Simulation summary

With r2SCAN+U, we obtain for Cs$_4$In$_3$PuBr$_{12}$ (space group Im-3m) an average Bader volume per Cs atom of 44.2 Å^3, an average Bader volume per In atom of 22.1 Å^3, an average Bader volume per Pu atom of 20.9 Å^3 and an average Bader volume per Br atom of 42.6 Å^3.

With r²SCAN, we obtain for MgIr$_6$Al$_5$ (space group Immm) an average Bader volume per Mg atom of 4.5 Å^3, an average Bader volume per Ir atom of 22.8 Å^3 and an average Bader volume per Al atom of 4.2 Å^3.

With r²SCAN, we obtain for ScZr2Si2 (space group P4/mbm) an average Bader volume per Sc atom of 12.2 Å^3, an average Bader volume per Zr atom of 17.4 Å^3 and an average Bader volume per Si atom of 23.5 Å^3.

With r2SCAN+rVV10, we obtain for Hg4ZnTe5 (space group R3m) an average Bader volume per Hg atom of 29.6 Å^3, an average Bader volume per Zn atom of 18.3 Å^3 and an average Bader volume per Te atom of 39.5 Å^3.

Calculations on BaMnPdAs$_2$ (space group I-4m2) with r²SCAN yield an average Bader volume per Ba atom of 26.9 Å^3, an average Bader volume per Mn atom of 13.4 Å^3, an average Bader volume per Pd atom of 20.4 Å^3 and an average Bader volume per As atom of 26.2 Å^3.

Calculations on CaSc$_2$SiN$_4$ (space group Cmcm) with r²SCAN yield an average Bader volume per Ca atom of 12.1 Å^3, an average Bader volume per Sc atom of 8.7 Å^3, an average Bader volume per Si atom of 3.4 Å^3 and an average Bader volume per N atom of 15.4 Å^3.

Calculations on NiPt5Ag2 (space group I4/mmm) with r²SCAN yield an average Bader volume per Ni atom of 9.8 Å^3, an average Bader volume per Pt atom of 16.6 Å^3 and an average Bader volume per Ag atom of 14.7 Å^3.

Calculations on CsCaYCl$_6$ (space group P312) with r2SCAN+rVV10 yield an average Bader volume per Cs atom of 39.8 Å^3, an average Bader volume per Ca atom of 13.1 Å^3, an average Bader volume per Y atom of 14.0 Å^3 and an average Bader volume per Cl atom of 36.4 Å^3.

Calculations on Ir$_2$PdSn$_4$ (space group R-3m) with r²SCAN yield an average Bader volume per Ir atom of 23.2 Å^3, an average Bader volume per Pd atom of 19.9 Å^3 and an average Bader volume per Sn atom of 19.5 Å^3.

With r²SCAN, we obtain for Zr3TiAs2 (space group Immm) an average Bader volume per Zr atom of 16.7 Å^3, an average Bader volume per Ti atom of 13.0 Å^3 and an average Bader volume per As atom of 24.8 Å^3.

With r²SCAN, we obtain for SrLaGaO$_4$ (space group I4mm) an average Bader volume per Sr atom of 15.8 Å^3, an average Bader volume per La atom of 18.2 Å^3, an average Bader volume per Ga atom of 6.7 Å^3 and an average Bader volume per O atom of 13.1 Å^3.

Calculations on Ce$_3$TaO$_6$Br$_3$ (space group P6$_3$/m) with r2SCAN+U yield an average Bader volume per Ce atom of 17.1 Å^3, an average Bader volume per Ta atom of 9.3 Å^3, an average Bader volume per O atom of 12.1 Å^3 and an average Bader volume per Br atom of 28.2 Å^3.

With r²SCAN, we obtain for TiPtAuAl (space group F-43m) an average Bader volume per Ti atom of 9.5 Å^3, an average Bader volume per Pt atom of 24.3 Å^3, an average Bader volume per Au atom of 22.5 Å^3 and an average Bader volume per Al atom of 7.0 Å^3.

With r²SCAN, we obtain for EuNi$_{12}$B$_6$ (space group R-3m) an average Bader volume per Eu atom of 17.5 Å^3, an average Bader volume per Ni atom of 10.5 Å^3 and an average Bader volume per B atom of 7.9 Å^3.

Calculations on NaFePO$_4$ (space group Pnma) with r2SCAN+U yield an average Bader volume per Na atom of 7.9 Å^3, an average Bader volume per Fe atom of 10.6 Å^3, an average Bader volume per P atom of 2.8 Å^3 and an average Bader volume per O atom of 14.7 Å^3.

Calculations on Cs$_6$AuH$_5$ (space group C2/m) with r2SCAN+rVV10 yield an average Bader volume per Cs atom of 42.0 Å^3, an average Bader volume per Au atom of 47.1 Å^3 and an average Bader volume per H atom of 20.9 Å^3.

With r2SCAN+U, we obtain for Fe$_2$ScO$_2$(BO$_3$) (space group Pbam) an average Bader volume per Fe atom of 9.6 Å^3, an average Bader volume per Sc atom of 8.2 Å^3, an average Bader volume per B atom of 1.6 Å^3 and an average Bader volume per O atom of 13.1 Å^3.

Calculations on Sr$_2$Cu$_3$O$_5$ (space group Cmmm) with r²SCAN yield an average Bader volume per Sr atom of 15.6 Å^3, an average Bader volume per Cu atom of 12.1 Å^3 and an average Bader volume per O atom of 12.8 Å^3.

Calculations on Rh$_2$Pd$_{13}$ (space group P-1) with r²SCAN yield an average Bader volume per Rh atom of 14.7 Å^3 and an average Bader volume per Pd atom of 14.9 Å^3.

Calculations on VNi2Ir (space group I-4m2) with r²SCAN yield an average Bader volume per V atom of 8.8 Å^3, an average Bader volume per Ni atom of 10.9 Å^3 and an average Bader volume per Ir atom of 17.4 Å^3.

With r2SCAN+rVV10, we obtain for C$_{28}$H$_{16}$Br$_4$N$_4$ (space group P-1) an average Bader volume per C atom of 10.5 Å^3, an average Bader volume per H atom of 6.6 Å^3, an average Bader volume per N atom of 15.6 Å^3 and an average Bader volume per Br atom of 33.4 Å^3.

Calculations on Sc$_4$NbZn$_5$ (space group P4/mmm) with r²SCAN yield an average Bader volume per Sc atom of 12.1 Å^3, an average Bader volume per Nb atom of 18.4 Å^3 and an average Bader volume per Zn atom of 22.3 Å^3.

Calculations on YbHg$_2$ (space group P6/mmm) with r²SCAN yield an average Bader volume per Yb atom of 17.7 Å^3 and an average Bader volume per Hg atom of 27.6 Å^3.

With r²SCAN, we obtain for BaRhIn (space group P2$_1$/c) an average Bader volume per Ba atom of 29.5 Å^3, an average Bader volume per Rh atom of 27.9 Å^3 and an average Bader volume per In atom of 30.9 Å^3.